Task: estimate the r²SCAN+U+rVV10 result for trigonal ordered Rb1.5Li0.5MnCl4 [P-3m1].
Answer: mean electron mass 0.73 m_e

Task: estimate the r²SCAN+rVV10 result for triclinic C3H7N5O6 [P-1].
Answer: mean electron mass 4.70 m_e

Q: What does optB88-vdW give for orthorhombic Ga2InB2As5 [Imm2]?
A: The mean electron mass is 0.21 m_e.

Q: What does optPBE-vdW give for monoclinic InTlCaBrCl3 [Cm]?
A: The mean electron mass is 0.62 m_e.

Q: What does LDA give for rhombohedral Al4CdSb4Se [R3m] (uniaxial strain ∥ [11-20]: -1.2%)?
A: The mean electron mass is 0.09 m_e.

Task: estimate the r²SCAN+rVV10 result for monoclinic TiMn2S6 [C2/m].
Answer: mean electron mass 0.70 m_e

Q: What does r²SCAN+rVV10 give for monoclinic AuAgBr4 [C2/c]?
A: The mean electron mass is 0.81 m_e.

Task: estimate the r²SCAN result for trigonal BaZrP2O8 [P-3].
Answer: mean electron mass 3.70 m_e

Q: What does r²SCAN+rVV10 give for monoclinic ordered RhTeI0.5Br0.5 [Cm]?
A: The mean electron mass is 0.41 m_e.

Q: What does r²SCAN+rVV10 give for Cd2TcBr8 [C2/m]?
A: The mean electron mass is 16.00 m_e.

Q: What does GLLB-SC give for trigonal Mg2BaS3 [P-3m1]?
A: The mean electron mass is 0.52 m_e.